## TlBaLaBr6 in P-6
r²SCAN results
optical permittivity ε_opt: 4.25

## KSbTe₂ in Fd3̄m, no. 227
r²SCAN results
optical permittivity ε_opt: 11.93

## RbHfF₅ in Cmce, no. 64
r²SCAN results
optical permittivity ε_opt: 2.29
min ω_opt(Γ): 35 1/cm
highest zone-centre phonon wavenumber with the longitudinal-optical (LO) correction: 625 1/cm

## Cs₃PO₄ in R3m, no. 160
GGA-PBEsol results
optical permittivity ε_opt: 2.94
min ω_opt(Γ): -14 1/cm
highest zone-centre phonon wavenumber with the longitudinal-optical (LO) correction: 1018 1/cm

## TaSbO₄ in Cc, no. 9
r²SCAN results
optical permittivity ε_opt: 5.33
min ω_opt(Γ): 61 1/cm
highest zone-centre phonon wavenumber with the longitudinal-optical (LO) correction: 933 1/cm

## ZnSeO₃ in Pnma, no. 62
HSE results
optical permittivity ε_opt: 3.86
min ω_opt(Γ): 81 1/cm
highest zone-centre phonon wavenumber with the longitudinal-optical (LO) correction: 839 1/cm

## KNa2Nb3O9 in P3c1
r²SCAN results
optical permittivity ε_opt: 4.90

## La₂(CN₂)₃ in R3̄c, no. 167
r²SCAN results
optical permittivity ε_opt: 3.46
min ω_opt(Γ): 55 1/cm
highest zone-centre phonon wavenumber with the longitudinal-optical (LO) correction: 2214 1/cm
ω_min of the polar optical modes: 151 1/cm
birefringence Δn at zero frequency: 1.00

## Na₂Ta₄O₁₁ in R3̄c, no. 167
r²SCAN results
optical permittivity ε_opt: 4.77
min ω_opt(Γ): 58 1/cm
highest zone-centre phonon wavenumber with the longitudinal-optical (LO) correction: 897 1/cm
ω_min of the polar optical modes: 65 1/cm
birefringence Δn at zero frequency: 2.09

## HfSiO4 in I41/amd
HSE results
optical permittivity ε_opt: 3.53
min ω_opt(Γ): 151 1/cm
highest zone-centre phonon wavenumber with the longitudinal-optical (LO) correction: 1118 1/cm
measured: HfSiO4 (phase not stated): electronic permittivity 3.8

## LuCuS₂ in P3m1, no. 156
r²SCAN results
optical permittivity ε_opt: 7.68
min ω_opt(Γ): 81 1/cm
highest zone-centre phonon wavenumber with the longitudinal-optical (LO) correction: 360 1/cm
mean infrared-active phonon frequency: 166 1/cm

## Tl(IO₃)₃ in R3̄, no. 148
r²SCAN results
optical permittivity ε_opt: 4.34

## tetradymite-type Bi₂TeSe₂
r²SCAN results
optical permittivity ε_opt: 18.81

## KB₂PO₆ in Cc, no. 9
r²SCAN results
optical permittivity ε_opt: 2.20

## CsLaF₄ in P4/mmm, no. 123
r²SCAN results
optical permittivity ε_opt: 2.34
min ω_opt(Γ): 68 1/cm
highest zone-centre phonon wavenumber with the longitudinal-optical (LO) correction: 380 1/cm

## KScS₂ in R3̄m, no. 166
r²SCAN results
optical permittivity ε_opt: 5.11
min ω_opt(Γ): 118 1/cm
highest zone-centre phonon wavenumber with the longitudinal-optical (LO) correction: 375 1/cm
ω_min of the polar optical modes: 182 1/cm
birefringence Δn at zero frequency: 1.29